According to DFT-r2SCAN, type-A NiSi2(111)/Si(111) interface with P substituted for Si (1.95 x 10^14 cm^-2) (remark: a lone dopant may differ; an idealized interface; this method failed its lab check) has an interfacial segregation energy (Si bulk reference) of -0.46 eV, an interfacial segregation energy relative to bulk NiSi2 of -0.78 eV and a partition energy ΔE_part (NiSi2 − Si) of 0.32 eV.
According to HISS, Sr2CdAs2 in Cmc2_1, #36 has a calculated E_gap of 1.50 eV.
According to DFT-HSE06, LiFe2P3O10 in P21/m has a highest Fe on-site moment magnitude within atom-centered spheres of 3.49 Bohr magnetons.
At the DFT-PBEsol level, MgTiRhAl in F-43m, #216 shows a frequency of the lowest Γ-point optical mode (negative values denote imaginary frequencies) of 180.5 cm-1, a mean high-frequency relative permittivity of 23.63, a n∞ (orientational average) of 4.861 and a birefringence (ne − no) of 0.000.
According to DFT-HSE06, a W substitutional on Sb in Mg2GaSbN4 in Pmn2_1, #31 has a (+/0) level relative to the valence band maximum of 2.61 eV and a (+/0) level's depth below the conduction band minimum of 0.03 eV.
At the DFT-r2SCAN level, Ti6AlBi2 in P-62m, #189 shows a reflectance trough wavelength of 400 nm and a dip reflectivity R_dip of 42 %.
At the DFT-r2SCAN level, NiIr3 in Imm2, #44 shows a ħω_p (intraband, unscreened) of 5.89 eV, an unscreened plasma energy (minimum over polarisation directions) of 4.79 eV, a plasmonic figure of merit −ε′/ε″ at 633 nm of 0.29, a total solar absorptance of an opaque surface of 28 %, a luminous transmittance of a 10 nm thick film of 11 % and a spectral extent of optical hyperbolicity of 0.00 eV.
According to DFT-r2SCAN, CaIn2P2 in P6_3/mmc, #194 (remark: without LO-TO splitting) has a highest phonon wavenumber at q = 0 (without LO–TO splitting) of 304 cm-1.